First-principles data

Calculations on an Ag_Cd-In_Cd pair in CdTe with HSE06 yield a net spin moment (charge 0) of 0 μB.